Calculated properties

B7P2N3Sb2 [R3m] by GAM -> conventional cell volume (hexagonal axes, Z = 3) 460.7 Å³